CaLaCrVO₆ in No. 7 was studied in r2SCAN+U, where its average spin moment per Cr atom including induced moments equals 3 μ_B and its average spin moment per V atom including induced moments equals 1 μ_B.